{"compound": "Ni2FeAsO6", "space_group": "R3", "method": "r2SCAN+U", "Cv(50 K) [J/(mol K)]": 14, "Cv(100 K) [J/(mol K)]": 58, "Cv(200 K) [J/(mol K)]": 139, "Cv(298 K) [J/(mol K)]": 184, "Cv(600 K) [J/(mol K)]": 229, "Cv(1000 K) [J/(mol K)]": 242}